Task: estimate the r2SCAN+D3(BJ)-ATM result for C replacing S (C_S) in orthorhombic silicon disulfide (1 in 24).
Answer: substitution energy 4.98 eV

Q: What does DFT (r2SCAN) give for Nb substituting for Ta in Ti2TaSb (P42/mmc) (1 in 8)?
A: The substitution energy is -0.31 eV.

Task: estimate the hybrid DFT (HSE06) result for Ga replacing Al (Ga_Al) in La2Ni4AlP3 (P-4m2, #115) (1 in 4).
Answer: substitution energy 0.12 eV

Task: estimate the DFT-PBEsol result for Zr replacing Bi (Zr_Bi) in Ba2BiTaO6 (R-3, #148) (1 in 4).
Answer: substitution energy -4.89 eV

Q: What does SevenNet-0 (machine-learned potential) give for Ru substituting for Hf (15-fold site) in Hf5Ge3 (P63/mcm) (1 in 20)?
A: The substitution energy is 1.26 eV.

Task: estimate the r2SCAN+SOC result for Al replacing Ge (Al_Ge) (site 2 of 7) in Ge7SSe3Te3 (Cm, #8) (1 in 28) (remark: doubtful: it includes the strain energy of another functional's geometry).
Answer: substitution energy -0.21 eV

Q: What does DFT-PBEsol give for Br replacing Te (Br_Te) in Zr7Te (Fm-3m, #225) (1 in 4)?
A: The substitution energy is 1.87 eV.

Task: estimate the hybrid DFT (HSE06) result for Sb replacing Si (Sb_Si) in Li2CdSiO4 (Pmn21, #31) (1 in 4) (remark: doubtful: it includes the strain energy of another functional's geometry).
Answer: substitution energy 7.16 eV

Task: estimate the PET-OMat-S (machine-learned potential) result for Au replacing Pd (Au_Pd) in PdNb2S4Se2 (C2/m, #12) (1 in 5) (remark: doubtful: it includes the strain energy of another functional's geometry).
Answer: substitution energy 0.92 eV

Task: estimate the DFT (r2SCAN) result for Sn replacing Te (Sn_Te) (4-fold site) in Ga2Te5 (digallium pentatelluride) (I4/m, #87) (1 in 20).
Answer: substitution energy -0.18 eV

Task: estimate the DFT (r2SCAN) result for Ir replacing Co (Ir_Co) (next to 4 Al and 4 Hf) in HfCo3Al2 (P-3m1, #164) (1 in 18) (remark: doubtful: the cell isn't fully relaxed).
Answer: substitution energy -0.97 eV

Task: estimate the DFT (LDA) result for Pd replacing Ti (Pd_Ti) in tialite (aluminum titanate) (1 in 6) (remark: doubtful: it includes the strain energy of another functional's geometry).
Answer: substitution energy 9.11 eV

Q: What does DFT-PBEsol give for substitutional In (In_Te) in Te (tellurium) (Pm-3m, #221) (1 in 64) (remark: doubtful)?
A: The substitution energy is -0.46 eV.

Task: estimate the PET-OMat-S (machine-learned potential) result for Al replacing B (Al_B) in YB6 (yttrium hexaboride) (Pm-3m, #221) (1 in 24).
Answer: substitution energy 2.92 eV

Q: What does r2SCAN+D3(BJ)+SOC give for Mg replacing Ag (Mg_Ag) in CaAgBi (Cmc21, #36) (1 in 8) (remark: doubtful: it includes the strain energy of another functional's geometry)?
A: The substitution energy is 0.47 eV.

Q: What does DFT (r2SCAN) give for Ag replacing Pt (Ag_Pt) (next to 6 Zn) in La2Pt5Zn5 (Pmmm, #47) (1 in 10)?
A: The substitution energy is 1.24 eV.